Simulation summary

Crystal & Space group & Theory & Result \\
\hline
L12 Ir$_3$Hf & - & DFT (r2SCAN) & E$_{hull}$ 0.0 meV/atom; cohesive energy E$_c$ 7.78 eV/atom; Fermi-level density of states 0.66 per eV per atom; band-structure Sommerfeld coefficient γ$_{band}$ 6.20 mJ/(mol K²); mass per unit volume 20.47 g/cm3; formation energy per atom including spin-orbit coupling -0.845 eV/atom \\
Y$_8$CTe$_4$S$_3$ & R-3m, rhombohedral & DFT (r2SCAN) & E$_{hull}$ 20 meV/atom; cohesive energy E$_c$ 5.39 eV/atom; Fermi-level density of states 0.34 per eV per atom; band-structure Sommerfeld coefficient γ$_{band}$ 12.8 mJ/(mol K²); mass per unit volume 5.64 g/cm3; formation energy per atom including spin-orbit coupling -1.732 eV/atom \\
MnTiC & P-62m, hexagonal & DFT (r2SCAN) & E$_{hull}$ 229 meV/atom; cohesive energy E$_c$ 5.60 eV/atom; Fermi-level density of states 0.27 per eV per atom; band-structure Sommerfeld coefficient γ$_{band}$ 1.89 mJ/(mol K²); mass per unit volume 6.64 g/cm3 \\
D03 Fe$_3$Cr & - & DFT (r2SCAN) & E$_{hull}$ 140 meV/atom; cohesive energy E$_c$ 4.23 eV/atom; Fermi-level density of states 0.76 per eV per atom; band-structure Sommerfeld coefficient γ$_{band}$ 7.16 mJ/(mol K²); mass per unit volume 7.63 g/cm3 \\
Ga$_2$CrV$_3$N$_2$ & P3m1, trigonal & DFT (r2SCAN) & E$_{hull}$ 47 meV/atom; cohesive energy E$_c$ 4.85 eV/atom; Fermi-level density of states 0.52 per eV per atom; band-structure Sommerfeld coefficient γ$_{band}$ 9.84 mJ/(mol K²); mass per unit volume 6.62 g/cm3 \\
Ru$_4$YP$_3$ & P4/mmm, tetragonal & DFT (r2SCAN) & E$_{hull}$ 49 meV/atom; cohesive energy E$_c$ 5.81 eV/atom; Fermi-level density of states 0.53 per eV per atom; band-structure Sommerfeld coefficient γ$_{band}$ 10.00 mJ/(mol K²); mass per unit volume 8.10 g/cm3 \\
Ru$_7$Hf$_4$As$_6$ & Im-3m, cubic & DFT (r2SCAN) & E$_{hull}$ 0.0 meV/atom; cohesive energy E$_c$ 5.81 eV/atom; Fermi-level density of states 0.47 per eV per atom; band-structure Sommerfeld coefficient γ$_{band}$ 18.7 mJ/(mol K²); mass per unit volume 11.68 g/cm3; formation energy per atom including spin-orbit coupling -0.710 eV/atom \\
AuRh$_5$Hf$_2$ & Pbam, orthorhombic & DFT (r2SCAN) & E$_{hull}$ 0.0 meV/atom; cohesive energy E$_c$ 6.19 eV/atom; Fermi-level density of states 0.69 per eV per atom; band-structure Sommerfeld coefficient γ$_{band}$ 13.04 mJ/(mol K²); mass per unit volume 14.41 g/cm3; formation energy per atom including spin-orbit coupling -0.781 eV/atom \\